With DFT-r2SCAN, we obtain for BeZrN2 (space group P3m1, trigonal) a cell volume V of 42.60 Å³ and a number of formula units Z of 1.